Within r2SCAN with HSE06 band edges, the Cl(O) defect in Ba₃(AsO₄)₂ [R3̄m, no. 166] (Wyckoff 6c, x = 0, y = 0, z = 0.33, in the chemical potential limit that most favors the defect) (remark: further charges may be stable) is found to have a formation energy E_f of the defect with charge 0 for a Fermi level at the top of the valence band of 2.88 eV and a formation energy E_f of the defect with charge -1 for a Fermi level at the top of the valence band of 6.41 eV.
Within r2SCAN with HSE06 band edges, the V(Ag) defect in Ag₃HfF₇ [Cm, no. 8] (Wyckoff site 4b, x = 0.01, y = 0.21, z = 0.6, growth conditions minimizing the defect formation energy) (remark: further charges may be stable) is found to have a formation energy E_f of the defect with charge 0 for a Fermi level at the top of the valence band of 0.05 eV and a formation energy E_f of the defect with charge -1 for a Fermi level at the top of the valence band of 2.02 eV.
Within r2SCAN with HSE06 band edges, the V(As) defect in luzonite Ga₃AlAs₄ (at the defect's most favorable μ limit) is found to have a formation energy E_f of the defect with charge +3 for a Fermi level at the top of the valence band of 2.06 eV, a formation energy E_f of the defect with charge +2 for a Fermi level at the top of the valence band of 2.26 eV, a formation energy E_f of the defect with charge +1 for a Fermi level at the top of the valence band of 2.23 eV, a formation energy E_f of the defect with charge 0 for a Fermi level at the top of the valence band of 3.02 eV, a formation energy E_f of the defect with charge -1 for a Fermi level at the top of the valence band of 3.84 eV and a formation energy E_f of the defect with charge -2 for a Fermi level at the top of the valence band of 5.32 eV.
The V(O) defect in orthorhombic-I ZrO₂ [Pbca, no. 61] (Wyckoff 8c, x = 0.13, y = 0.71, z = 0.37, in the chemical potential limit that most favors the defect) was studied in r2SCAN with HSE06 band edges (remark: further charges may be stable), where its formation energy E_f of the defect with charge +2 for a Fermi level at the top of the valence band equals -6.60 eV, its formation energy E_f of the defect with charge +1 for a Fermi level at the top of the valence band equals -2.95 eV and its formation energy E_f of the defect with charge 0 for a Fermi level at the top of the valence band equals 1.19 eV.
The V(Ga) defect in Sr₂GaNbO₆ [I4/m, no. 87] (at the defect's most favorable μ limit) was studied in r2SCAN with HSE06 band edges, where its formation energy E_f of the defect with charge +1 for a Fermi level at the top of the valence band equals 3.82 eV, its formation energy E_f of the defect with charge 0 for a Fermi level at the top of the valence band equals 5.37 eV, its formation energy E_f of the defect with charge -1 for a Fermi level at the top of the valence band equals 7.17 eV and its formation energy E_f of the defect with charge -3 for a Fermi level at the top of the valence band equals 8.90 eV.
Within r2SCAN with HSE06 band edges, the F(O) defect in Ba₂Bi₂O₅ [P2₁/c, no. 14] (Wyckoff 4e, fractional coordinates (0.31, 0.73, 0.96), defect formation energy minimized over allowed chemical potentials) is found to have a formation energy E_f of the defect with charge +1 for a Fermi level at the top of the valence band of -0.73 eV and a formation energy E_f of the defect with charge -1 for a Fermi level at the top of the valence band of 3.65 eV.
Within r2SCAN+rVV10 with HSE06 band edges, the F(S) defect in Cd₃TeS₂ [Fdd2, no. 43] (8a (0, 0, 0.64), allowed μ_i giving the lowest defect ΔH_f) is found to have a formation energy E_f of the defect with charge +1 for a Fermi level at the top of the valence band of -0.25 eV and a formation energy E_f of the defect with charge -1 for a Fermi level at the top of the valence band of 2.71 eV.
Within r2SCAN+rVV10 with HSE06 band edges, interstitial Se in MgZnSe2 [P-4m2] (in the growth that favours it most) (remark: further charges may be stable) is found to have a formation energy E_f of the defect with charge -2 for a Fermi level at the top of the valence band of 7.22 eV.
Within r2SCAN with HSE06 band edges, the Mg(Na) defect in KNaNdTaO₅ [P4/nmm, no. 129] (at the defect's most favorable μ limit) is found to have a formation energy E_f of the defect with charge +1 for a Fermi level at the top of the valence band of -3.39 eV.
The Cl(Se) defect in CuP₂Se [Pbca, no. 61] (at the defect's most favorable μ limit) was studied in r2SCAN+rVV10 with HSE06 band edges (remark: further charges may be stable), where its formation energy E_f of the defect with charge -1 for a Fermi level at the top of the valence band equals 1.51 eV.
The O(Bi) defect in Ba₄Bi₂O [I4mm, no. 107] (2a (0, 0, 0.53), allowed μ_i giving the lowest defect ΔH_f) was studied in r2SCAN+rVV10 with HSE06 band edges, where its formation energy E_f of the defect with charge 0 for a Fermi level at the top of the valence band equals 1.67 eV and its formation energy E_f of the defect with charge -1 for a Fermi level at the top of the valence band equals 3.04 eV.
The Tm(Y) defect in YOF [P2₁/c, no. 14] (at the defect's most favorable μ limit) was studied in r2SCAN with HSE06 band edges (remark: further charges may be stable), where its formation energy E_f of the defect with charge 0 for a Fermi level at the top of the valence band equals 0.12 eV.